Computed values

- Na$_{3}$LiNp$_{2}$O$_{6}$ in C2/m, #12: r²SCAN+U site-resolved magnetic moment (Np) 2.62 μB
- ZnAlAsS in R3m, #160: PET-OMat-S (machine-learned potential) elastic stiffness c44 32.41 GPa, VRH Poisson's ratio 0.265, longitudinal wave velocity of the polycrystalline aggregate 5.461 km s⁻¹, v$_{t}$ (polycrystal) 3.088 km s⁻¹, Debye temperature from elastic constants 365.1 K
- KLiUTe$_{3}$ in Cmcm, #63: r²SCAN+rVV10 ΔE$_{f}$ -1.16 eV per atom
- P63mc InN(10-10) on P4/nmm BiOBr(001): r²SCAN+rVV10 separation work 0.33 J/m2, shortest interfacial contact distance 3.09 angstrom, interfacial dipole shift 0.39 eV
- silver tetrafluoroaurate in I4/mcm, #140, calculated at 300 K: r²SCAN median free path ℓ of the phonons that carry heat 8.5 nm, median phonon group velocity (heat-carrying modes) 1.4 km s⁻¹, median relaxation time τ of the heat carriers 4.6 ps
- NaF(100) [Fm-3m]/KCl(100) [Fm-3m] interface: r²SCAN+rVV10 separation work 0.228 J/m2, shortest interfacial contact distance 2.78 angstrom, interfacial dipole shift -0.724 eV
- Pt2NiZn in I4/mmm, (100) surface, 9.7 Å film: WC computed band gap 0.00 eV
- manganese disilicide in P4/mmm, #123: r²SCAN ρλ along the worst axis 104 ×10⁻¹⁶ Ω m²
- Ca$_{3}$Ag$_{2}$Au$_{9}$ in Immm, #71: r²SCAN mean atoms-in-molecules (AIM) basin volume for Ca 14.1 Å^3, mean atoms-in-molecules (AIM) basin volume for Ag 18.3 Å^3, mean atoms-in-molecules (AIM) basin volume for Au 24.1 Å^3
- tetragonal LaVO4 in I41/amd: PBEsol (remark: doubtful) hole effective mass (harmonic mean over directions) 1.481 m_0
- FeRu$_{3}$Al$_{4}$ in P4/mmm, #123, fixed FeNi$_{3}$Al$_{4}$ cell: r²SCAN (remark: without LO-TO splitting) highest Γ-point phonon frequency 404 1/cm
- LaTa$_{2}$O$_{5}$N in P2$_{1}$, #4: r²SCAN atomic volume 13.1 A^3/atom
- BaMnO3 in P63mc: LDA (remark: in its own antiferromagnetic order) net magnetization 0.00 μB per atom
- Ag5Zn in P4/mmm: r²SCAN occupation n_4d per Ag atom 9.9, mean energy of the filled silver 4d states measured from the Fermi level -4.91 eV, occupation n_3d per Zn atom 10, mean energy of the filled zinc 3d states measured from the Fermi level -7.83 eV
- Li10Zn3Ge4O16 in P1: r²SCAN average electron effective mass 0.47 m_0
- BaSr$_{3}$Ti$_{4}$O$_{12}$(001) in P4/mmm, #123, terminated by TiO$_{2}$ over SrO, TiO$_{2}$, SrO, TiO$_{2}$ and SrO, from the bulk band edges: HSE06 surface ionization potential (IP) 7.15 eV